1. Lu3GaZr2F20 in No. 5: r2SCAN meta-GGA (remark: without LO-TO splitting) maximum zone-center phonon frequency (no LO-TO splitting) 667 1/cm